Calculated properties

| Formula | Symmetry | System | Theory | Remark | Result |
|---|---|---|---|---|---|
| NiAs-type RhBi | - | (0001)-oriented surface, Rh-terminated, with Bi beneath | r2SCAN | - | work function Φ 4.05 eV |
| Al2 Hf1 O5 | No. 63 | - | HSE06 | - | theoretical smallest direct band-gap energy Eg,dir 6.82 eV |
| Al1 Ba2 F11 V2 | No. 145 | - | r2SCAN+U | - | theoretical smallest direct band-gap energy Eg,dir 2.91 eV; theoretical electronic band gap Eg with SOC included 2.73 eV |
| Cu1 La3 Zn2 | No. 65 | - | r2SCAN | - | shortest La–Cu distance 3.13 Å; shortest La–Zn distance 3.19 Å |
| Ag1 Al1 Ge1 Te4 | No. 82 | at 600 K | r2SCAN+rVV10 | - | median mean free path of heat-carrying phonons 31 nm; median group velocity of heat-carrying phonons 1.7 km s⁻¹; median τph (heat carriers) 17 ps |
| Au(111)/La2SiO5(−101) interface | - | - | r2SCAN+rVV10 with HSE06 band edges | - | electron injection barrier 3.56 eV |
| Ag1 O3 V1 | No. 148 | - | r2SCAN | - | shortest V–O distance 1.74 Å; shortest Ag–O distance 2.34 Å |
| NiCoS4 | P2/m | - | r2SCAN+rVV10 | metallic, and in good metals electrons carry most of the heat | Pugh ratio (K/G) 2.03; longitudinal speed of sound 5.12 km s⁻¹; transverse speed of sound 2.79 km s⁻¹; average elastic wave velocity vm 3.11 km s⁻¹; Debye temperature TD 375 K; glass limit of κ_lat 0.97 W/m·K |
| Au5 Mg4 Ti1 | No. 47 | - | r2SCAN | - | Ti 3d partial density of states at the Fermi level per eV per Ti atom 1.25; Au 5d partial density of states at the Fermi level per eV per Au atom 0.061 |
| Fe1 Mg1 Sc4 | No. 216 | - | r2SCAN | - | D(EF) 0.96 per eV per atom |
| Co16 Mn9 Si7 | No. 225 | - | r2SCAN | - | bulk modulus K 234 GPa |
| PtSnO4 | C2/m | - | HSE06 | - | theoretical smallest direct band-gap energy Eg,dir 3.85 eV; theoretical electronic band gap Eg with SOC included 3.70 eV; theoretical direct band gap with SOC 3.75 eV |
| Br6 I1 S1 V3 | No. 8 | - | r2SCAN+U+rVV10 | - | magnetic moment 0.55 μB/atom |
| Cu1 Pr1 Sr1 Te3 | No. 63 | - | r2SCAN+rVV10 | - | electron effective mass for density of states calculations 0.69 m₀; NC (300 K) 1.4e+19 cm^-3; spacing of the two lowest CBs 0.23 eV; hole effective mass mp* 0.59 m₀; density of states effective mass of holes 0.73 m₀; valence-band effective DOS at 300 K 1.6e+19 cm^-3 |
| ScPt2Cu | P4/mmm | - | r2SCAN | - | elastic constant C11 265 GPa; elastic constant C12 153 GPa; elastic constant C13 142 GPa; elastic constant C33 270 GPa; elastic constant C44 83.1 GPa; elastic constant C66 113 GPa |
| La4In2O | I4/mmm | neutral O vacancy, 35-atom cell, from the pure elements | HSE06 | doubtful: it includes the strain energy of another functional's geometry | defect formation energy 6.05 eV |